{"formula": "Fe1 La1 Si1", "sg": "P4/nmm", "xc": "MACE-MPA-0 (machine-learned potential)", "conventional cell volume [Å³]": 117.2, "number of formula units Z": 2}
{"formula": "hexagonal WO3", "sg": "P6/mmm", "xc": "r2SCAN meta-GGA", "unit-cell volume (Z = 3) [Å³]": 179.2, "volume per atom [Å³]": 14.93}
{"formula": "As1 Bi2 Sb5 Ti4", "sg": "Amm2", "xc": "r2SCAN meta-GGA", "volume of the unit cell (24 atoms) [Å³]": 521.9}
{"formula": "Al1 Ga2 Pt2 Sc1", "sg": "P-3m1", "xc": "r2SCAN-L", "volume of the conventional unit cell (6 atoms) [Å³]": 97.28}